Fe2SiO4 (I-42d) by r²SCAN+U => calculated lowest direct bandgap 2.15 eV
YMnCrO6 (P-31c, No. 163) by r²SCAN+U => EFG tensor eigenvalue Vzz for Y -3.06 ×10²¹ V/m², EFG asymmetry parameter η at the Y site 0.00, EFG tensor eigenvalue Vzz for Mn 0.42 ×10²¹ V/m², EFG asymmetry parameter η at the Mn site 0.00, Mn quadrupolar coupling constant CQ (absolute value) 3.36 MHz, highest NQR transition frequency for Mn 1.01 MHz
LaOF (P4/nmm) by r²SCAN+rVV10 => bulk modulus 130 GPa
RbInTe2 (I4/mcm, No. 140) by HSE06 => calculated lowest direct bandgap 2.17 eV, calculated SOC-corrected band gap 1.58 eV, calculated lowest direct bandgap including spin-orbit interaction 2.14 eV
Ca2MgPt2Ge3 (Cm) by r2SCAN => formation energy per atom -0.8 eV atom⁻¹
V2Pd3 (I4/mmm), (103) surface, ending in Pd over V, Pd and V by r2SCAN => mean of the two principal surface stresses (tension positive) 0.9 N/m
ScRuGa (P-62m, No. 189), V_{Ga} (q = 0) (next to 3 Ru and 6 Sc), relative to the pure elements, supercell of 27 atoms by PBEsol => formation enthalpy 2.2 eV
Na2CaFeCl6 (P1, No. 1) by r²SCAN+U => m*h (∥ [101]) 7.1 mₑ
NaAg2CeCl8 (P2/m, No. 10) by r²SCAN+rVV10 => DOS-weighted average of E − E_VBM over occupied Cl 3p states -2.51 eV
MnNiGa2 (P4/mmm, No. 123) by r²SCAN + SOC => μ₀M_spin 0.69 T
Ba2VN3 (Cmce, No. 64), Mo_{V}, at the chemical potential limit most favorable to the defect by r²SCAN with HSE06 band edges (remark: further charges may be stable) => energy of formation for net charge +1 with the electron chemical potential at the VBM -1.98 eV
Ho(OH)S (P21/m, No. 11) by r²SCAN shifted to the HSE06 gap => zero-frequency electronic refractive index 2.12, high-frequency dielectric constant ε∞ 4.49, 589 nm refractive index 2.19, static electronic birefringence 0.187, birefringence at a wavelength of 589 nm 0.221, Vd 23
MgPd2Al2 (P4/mbm, No. 127) by r2SCAN => Drude plasma frequency 5.29 eV, rms Fermi velocity ⟨v_F²⟩^(1/2) 8.64 ×10⁵ m/s, ρ0λ product 15.9 ×10⁻¹⁶ Ω m², smallest principal plasma frequency 5.16 eV, maximum plasma energy ħω_p 5.36 eV, ρλ product along the best axis 15.3 ×10⁻¹⁶ Ω m²
Ca4GdO(BO3)3 (Cm) by r2SCAN => DOS effective mass md* of the conduction band 27 mₑ, Nc at 300 K 3.6e+21 cm⁻³, separation between the lowest conduction band and the next one of the same spin 0.00 eV, hole eff. mass 3.6 mₑ, hole DOS effective mass 3.9 mₑ, Nv at 300 K 1.9e+20 cm⁻³
C4H6N4O (P21/c, No. 14) by HSE06 => calculated electronic band gap 4.6 eV
ordered Ga0.25Al1.75O3 (R-3, No. 148), Li_{Ga} by the study of a defect (r²SCAN, against HSE06's band edges, with one trapped carrier's self-interaction removed) => energy of formation of the defect with the Fermi energy at the gap centre, in the growth limit that favours it 0.22 eV